{"formula": "orthorhombic Al₃AcCaO₇", "sg": "Cmm2, no. 35", "xc": "r²SCAN", "mean atoms-in-molecules (AIM) charge on Ca [e]": 1.64, "mean atoms-in-molecules (AIM) charge on Al [e]": 2.55, "mean atoms-in-molecules (AIM) charge on Ac [e]": 2.34, "mean atoms-in-molecules (AIM) charge on O [e]": -1.66}
{"formula": "rhombohedral CuPdBa₂", "sg": "R3m, no. 160", "xc": "r2SCAN+rVV10", "density of electronic states at ε_F [per eV per atom]": 0.96}
{"formula": "CuAu-I ordered GaInAs₂", "sg": "P-4m2, no. 115", "case": "silicon–zinc defect pair (Si_{Ga}–Zn_{Ga}), chemically ordered alloy", "xc": "HSE06", "binding energy (energy cost of separating the pair) for (Si_{Ga}–Zn_{Ga})× formed from Si_{Ga}• + Zn_{Ga}′ [eV]": 0.30}
{"formula": "orthorhombic InMo₃Cr₂V₆", "sg": "Immm, no. 71", "xc": "r²SCAN", "mean separation ⟨d⟩ between molybdenum and its 8 closest neighbors [Å]": 2.635}
{"formula": "tetragonal Cu₉BaGe₄", "sg": "I4/mcm, no. 140", "xc": "r²SCAN", "Re(ε) at 633 nm": -6.5, "imaginary permittivity ε″ at 633 nm": 30}
{"formula": "FrAg2CuTe2", "sg": "C2/m", "xc": "GAM", "remark": "doubtful: it relaxed to a cell whose proportions differ from the given one's by over 8%", "bulk elastic modulus [GPa]": 12}
{"formula": "orthorhombic CoCu₂YBa₂O₇", "sg": "Pmmm, no. 47", "xc": "r2SCAN + SOC", "m_orb(Cu) for M ∥ b [μ_B]": 0.020, "m_orb(Co) for M ∥ b [μ_B]": 0.097, "orbital moment μ_L of Cu for spins parallel to the c axis [μ_B]": 0.064, "orbital moment μ_L of Co for spins parallel to the c axis [μ_B]": 0.093}
{"formula": "monoclinic RhGeTe", "sg": "P2₁/c, no. 14", "xc": "r²SCAN", "mean atoms-in-molecules (AIM) charge on Rh [e]": -0.37, "mean atoms-in-molecules (AIM) charge on Ge [e]": 0.42, "mean atoms-in-molecules (AIM) charge on Te [e]": -0.04}
{"formula": "Y3Cu4Si2", "sg": "P-62m", "xc": "r²SCAN", "Y 4d contribution to N(E_F) in states per eV per Y atom": 0.71, "Cu 3d contribution to N(E_F) in states per eV per Cu atom": 0.13, "Si 3p contribution to N(E_F) in states per eV per Si atom": 0.31}
{"formula": "tetragonal Ga₃CoYGe", "sg": "I4/mmm, no. 139", "xc": "r²SCAN", "D_calc [g/cc]": 7.03, "signed distance to the hull of all other phases (positive above) [meV/atom]": 139, "energy of cohesion [eV/atom]": 3.90, "density of states at the Fermi level [per eV per atom]": 0.35}
{"formula": "orthorhombic titanium oxybromide", "sg": "Pmmn, no. 59", "xc": "optB86b-vdW", "total magnetic moment per atom [Bohr magnetons per atom]": 0.00}
{"formula": "monoclinic Co₆Ti₅Sc", "sg": "C2/m, no. 12", "case": "zirconium atom occupying a titanium lattice site (Zr_{Ti}) (site 2 of 3), substituted fraction x = 1/10", "xc": "r²SCAN", "energy of substitution [eV]": 0.42}